1. ZrS2 (zirconium(IV) sulfide) (#227): PET-OMAD-S (machine-learned potential) unit cell volume 1083 Å³, number of formula units Z 16
2. Zr2UK2Se6 (#12): r²SCAN+rVV10 volume of the unit cell (Z = 2) 631.8 Å³, volume per atom 28.72 Å³
3. HgSO4 (mercuric sulfate) (#31): DFT (r2SCAN) unit cell volume 154.2 Å³, number of formula units Z 2
4. cubic lithium sulphide: DFT (r2SCAN) unit cell volume (Z = 4) 184.3 Å³
5. InLaS3 (#62): DFT (r2SCAN) volume of the unit cell (Z = 4) 445.0 Å³
6. Sn2CaS5 (#2): DFT (r2SCAN) volume of the unit cell (Z = 2) 393.8 Å³
7. Zr5YN6 (#164): DFT (r2SCAN) volume of the unit cell 148.9 Å³, number of formula units Z 1
8. double perovskite strontium copper tellurate: LAK volume of the conventional unit cell 257.3 Å³, number of atoms in the cell 20, volume per atom 12.87 Å³
9. ZnHgCd2Se4 (#6): DFT (r2SCAN) unit cell volume 219.6 Å³, number of formula units Z 1
10. SnNi6GeSi (#174): MACE-MPA-0 (machine-learned potential) unit cell volume 114.9 Å³, number of atoms in the cell 9
11. Co21B6Sn2 (#225): DFT (PBE) volume of the unit cell (116 atoms) 1177 Å³
12. PdCo (#59): DFT (PBEsol) unit cell volume 50.71 Å³, number of atoms in the cell 4, volume per atom 12.68 Å³
13. P2S2Br4 (P1): r²SCAN+D4 unit-cell volume 256.4 Å³, number of atoms in the cell 8
14. Hf2Sn3Se10 (P-3m1): r²SCAN+D3(BJ) unit cell volume (Z = 1) 387.8 Å³, volume per atom 25.85 Å³
15. Pt5Co4 (#139): DFT (r2SCAN) volume of the unit cell (18 atoms) 245.2 Å³, volume per atom 13.62 Å³
16. fcc molybdenum: DFT (r2SCAN) conventional cell volume (4 atoms) 63.68 Å³
17. Zn2In2S5 (R3m): vdW-DF3-opt2 unit-cell volume (hexagonal axes) 595.9 Å³, number of atoms in the cell 27
18. Cu2Rh3Sb (#164): r²SCAN+rVV10 cell volume V 83.04 Å³, number of atoms in the cell 6
19. SnGeSeTe (#6): r²SCAN+rVV10 unit cell volume 223.6 Å³, number of atoms in the cell 8
20. IrCu2Al (F-43m): hybrid DFT (HSE06) conventional cell volume 206.3 Å³, number of formula units Z 4
21. TaHfB4 (#191): DFT (r2SCAN) volume of the conventional unit cell (6 atoms) 56.76 Å³
22. GeZn5O6 (P3m1): MACE-MPA-0 (machine-learned potential) volume of the conventional unit cell (Z = 1) 157.6 Å³
23. Zr3HfO8 (#38): DFT (PBE) volume of the conventional unit cell 273.9 Å³, number of formula units Z 2
24. Nb2S (#129): rVV10 volume of the unit cell 107.4 Å³, number of formula units Z 2, volume per atom 17.89 Å³
25. Ag2Mo3Si5 (#99): DFT (r2SCAN) unit cell volume 1144 Å³, number of formula units Z 8
26. PdZnIr2La2 (#12): DFT (r2SCAN) unit-cell volume (Z = 2) 231.2 Å³
27. NaNO2 (sodium nitrite) (#44): rev-vdW-DF2 volume of the conventional unit cell 106.2 Å³, number of atoms in the cell 8
28. C10H10N4O (#9): r²SCAN+rVV10 unit cell volume 934.0 Å³, number of atoms in the cell 100
29. wurtzite aluminum nitride: DFT-LDA conventional cell volume (4 atoms) 40.59 Å³
30. NiP2 (C2/c): DFT (r2SCAN) volume of the unit cell 350.2 Å³, number of atoms in the cell 24
31. CuAsS (R-3m): r²SCAN+rVV10 unit cell volume (hexagonal axes, 18 atoms) 335.2 Å³, volume per atom 18.62 Å³
32. Y2H2Se3S (#6): HSE06+D3 volume of the conventional unit cell 193.4 Å³, number of atoms in the cell 8